Computed values

Th2Ni17-type Ti2Be17 | r2SCAN | optical dielectric constant (real part, 633 nm): -1.1 | imaginary permittivity ε″ at 633 nm: 19
FeNiGaAl [Pmmm, No. 47] | r2SCAN | optical dielectric constant (real part, 633 nm): -5.2 | imaginary permittivity ε″ at 633 nm: 20
TiV2B4 [Immm, No. 71] | r2SCAN | optical dielectric constant (real part, 633 nm): 1.1 | imaginary permittivity ε″ at 633 nm: 21
Ba2Zn6Si3 [P-62m, No. 189] | r2SCAN | optical dielectric constant (real part, 633 nm): 21 | imaginary permittivity ε″ at 633 nm: 27
Mg3ZnGa4 [C2/m, No. 12] | r2SCAN | optical dielectric constant (real part, 633 nm): -19 | imaginary permittivity ε″ at 633 nm: 34
Zr5GaSn3 [P63/mcm, No. 193] | r2SCAN | optical dielectric constant (real part, 633 nm): 6.0 | imaginary permittivity ε″ at 633 nm: 19
BaPt4Ge4 [I4/m, No. 87] | r2SCAN | optical dielectric constant (real part, 633 nm): 12 | imaginary permittivity ε″ at 633 nm: 17
ZnGa2Al [P4/mmm, No. 123] | r2SCAN | optical dielectric constant (real part, 633 nm): -60 | imaginary permittivity ε″ at 633 nm: 30
CaFe3Ge2 [P63/mmc, No. 194] | r2SCAN | optical dielectric constant (real part, 633 nm): -3.2 | imaginary permittivity ε″ at 633 nm: 15
SrAgO2 [P4/mmm, No. 123] | r2SCAN | optical dielectric constant (real part, 633 nm): -0.25 | imaginary permittivity ε″ at 633 nm: 0.76
Y3PtAu2In3 [P-62m, No. 189] | r2SCAN | optical dielectric constant (real part, 633 nm): 0.87 | imaginary permittivity ε″ at 633 nm: 21
Nb4GaC2S [P-6m2, No. 187] | r2SCAN | optical dielectric constant (real part, 633 nm): -1.4 | imaginary permittivity ε″ at 633 nm: 15
Ba2Pt4In3 [Cmce, No. 64] | r2SCAN | optical dielectric constant (real part, 633 nm): -2.9 | imaginary permittivity ε″ at 633 nm: 14
BaPt2Zn3 [C2/m] | r2SCAN | optical dielectric constant (real part, 633 nm): -8.1 | imaginary permittivity ε″ at 633 nm: 14
Hf2Sn [Cmmm, No. 65] | r2SCAN | optical dielectric constant (real part, 633 nm): 1.0 | imaginary permittivity ε″ at 633 nm: 22
CaPd8Cu4 [I4/mmm] | r2SCAN | optical dielectric constant (real part, 633 nm): -3.4 | imaginary permittivity ε″ at 633 nm: 20